Q: What does r2SCAN+rVV10 give for NpCa₂Tl₃Se₆ (space group No. 12)?
A: The magnetic moment per formula unit is 0.00 μB.